DFT results

At the PBEsol level, Mo2RuCo3 (R-3m, rhombohedral) (remark: another spin order may be lower) shows a magnetic moment per formula unit of 2.58 μB.